DFT results

With r2SCAN meta-GGA, we obtain for Ca2 La1 N4 V1 (Pmn2₁, #31) (remark: signs depend on the cell's orientation) a nonlinear optical coefficient d33 of 14.0 pm/V, a nonlinear optical coefficient d31 of -9.10 pm/V and a nonlinear optical coefficient d32 of -5.99 pm/V.

With r2SCAN meta-GGA, we obtain for Ge2 O7 Ta2 (Cmc2₁, #36) (remark: signs depend on the cell's orientation) a nonlinear optical coefficient d33 of -5.29 pm/V, a nonlinear optical coefficient d31 of -2.24 pm/V and a nonlinear optical coefficient d32 of -2.21 pm/V.

With r2SCAN meta-GGA, we obtain for Al1 O4 P1 (I4̄, #82) (remark: signs depend on the cell's orientation) a nonlinear optical coefficient d14 of 0.39 pm/V and a nonlinear optical coefficient d31 of 0.14 pm/V.

With r2SCAN meta-GGA, we obtain for Sr2BiGaS5 (Cmc21) (remark: signs depend on the cell's orientation) a nonlinear optical coefficient d32 of 6.66 pm/V, a nonlinear optical coefficient d33 of 3.82 pm/V and a nonlinear optical coefficient d31 of -2.87 pm/V.

Calculations on In2 Mg1 O6 Ti1 (R3, #146) with r2SCAN meta-GGA (remark: signs depend on the cell's orientation) yield a nonlinear optical coefficient d11 of 5.16 pm/V, a nonlinear optical coefficient d22 of 1.44 pm/V, a nonlinear optical coefficient d31 of 0.67 pm/V and a nonlinear optical coefficient d33 of -0.41 pm/V.

With r2SCAN meta-GGA, we obtain for Cu2 Ga2 S1 Te3 (C2, #5) (remark: signs depend on the cell's orientation) a nonlinear optical coefficient d23 of 93.6 pm/V, a nonlinear optical coefficient d14 of 89.5 pm/V, a nonlinear optical coefficient d16 of -81.1 pm/V and a nonlinear optical coefficient d22 of 21.0 pm/V.